{"compound": "Cs2UF8", "space_group": "Imm2", "method": "r2SCAN", "Vzz at the Cs nucleus [×10²¹ V/m²]": -10.6, "electric field gradient asymmetry η at the cesium nucleus": 0.55, "absolute value of the nuclear quadrupole coupling constant of cesium [MHz]": 0.877, "highest-frequency Cs NQR line [MHz]": 0.182, "Vzz at the U nucleus [×10²¹ V/m²]": 61.0, "electric field gradient asymmetry η at the uranium nucleus": 0.03}
{"compound": "Ca3CuGa3Sn2", "space_group": "P-62m", "method": "r2SCAN", "Vzz at the Ca nucleus [×10²¹ V/m²]": -1.19, "electric field gradient asymmetry η at the calcium nucleus": 0.57, "absolute value of the nuclear quadrupole coupling constant of calcium [MHz]": 1.17, "highest-frequency Ca NQR line [MHz]": 0.243, "Vzz at the Cu nucleus [×10²¹ V/m²]": 0.06, "electric field gradient asymmetry η at the copper nucleus": 0.00}
{"compound": "HfMn6Sn6", "space_group": "P6/mmm", "method": "r2SCAN", "Vzz at the Hf nucleus [×10²¹ V/m²]": 1.96, "electric field gradient asymmetry η at the hafnium nucleus": 0.00, "absolute value of the nuclear quadrupole coupling constant of hafnium [MHz]": 160, "highest-frequency Hf NQR line [MHz]": 34.3, "Vzz at the Mn nucleus [×10²¹ V/m²]": -3.72, "electric field gradient asymmetry η at the manganese nucleus": 0.36}
{"compound": "CaVGe3", "space_group": "P63/mmc", "method": "r2SCAN", "Vzz at the Ca nucleus [×10²¹ V/m²]": 0.44, "electric field gradient asymmetry η at the calcium nucleus": 0.08, "absolute value of the nuclear quadrupole coupling constant of calcium [MHz]": 0.434, "highest-frequency Ca NQR line [MHz]": 0.093, "Vzz at the V nucleus [×10²¹ V/m²]": -3.14, "electric field gradient asymmetry η at the vanadium nucleus": 0.05}
{"compound": "CsNpV2O8", "space_group": "C2/m", "method": "r²SCAN+U", "Vzz at the Cs nucleus [×10²¹ V/m²]": -2.38, "electric field gradient asymmetry η at the cesium nucleus": 0.31, "absolute value of the nuclear quadrupole coupling constant of cesium [MHz]": 0.197, "highest-frequency Cs NQR line [MHz]": 0.042, "Vzz at the V nucleus [×10²¹ V/m²]": 2.69, "electric field gradient asymmetry η at the vanadium nucleus": 0.97}
{"compound": "RbAuI2Br2", "space_group": "P21/c", "method": "r²SCAN+rVV10", "Vzz at the Rb nucleus [×10²¹ V/m²]": 2.29, "electric field gradient asymmetry η at the rubidium nucleus": 0.69, "absolute value of the nuclear quadrupole coupling constant of rubidium [MHz]": 7.40, "highest-frequency Rb NQR line [MHz]": 3.98, "Vzz at the I nucleus [×10²¹ V/m²]": 83.0, "electric field gradient asymmetry η at the iodine nucleus": 0.12}
{"compound": "Zr3NiAs2", "space_group": "Pnma", "method": "r2SCAN", "Vzz at the Ni nucleus [×10²¹ V/m²]": -2.90, "electric field gradient asymmetry η at the nickel nucleus": 0.36, "absolute value of the nuclear quadrupole coupling constant of nickel [MHz]": 11.3, "highest-frequency Ni NQR line [MHz]": 5.80}
{"compound": "Au4Si", "space_group": "C2221", "method": "r2SCAN", "Vzz at the Si nucleus [×10²¹ V/m²]": -1.32, "electric field gradient asymmetry η at the silicon nucleus": 0.56}
{"compound": "FrBiS2", "space_group": "R-3m", "method": "r²SCAN+rVV10", "Vzz at the S nucleus [×10²¹ V/m²]": -1.72, "electric field gradient asymmetry η at the sulfur nucleus": 0.00, "absolute value of the nuclear quadrupole coupling constant of sulfur [MHz]": 2.89, "highest-frequency S NQR line [MHz]": 1.44}
{"compound": "La6Ru3Ag", "space_group": "P21/m", "method": "r2SCAN", "Vzz at the Ag nucleus [×10²¹ V/m²]": -1.53, "electric field gradient asymmetry η at the silver nucleus": 0.24}
{"compound": "PrRe4Si2", "space_group": "Cmmm", "method": "r2SCAN", "Vzz at the Si nucleus [×10²¹ V/m²]": 2.19, "electric field gradient asymmetry η at the silicon nucleus": 0.16}
{"compound": "Rb6MoP4", "space_group": "P63mc", "method": "r²SCAN+rVV10", "Vzz at the Mo nucleus [×10²¹ V/m²]": 0.80, "electric field gradient asymmetry η at the molybdenum nucleus": 0.00, "absolute value of the nuclear quadrupole coupling constant of molybdenum [MHz]": 0.426, "highest-frequency Mo NQR line [MHz]": 0.128}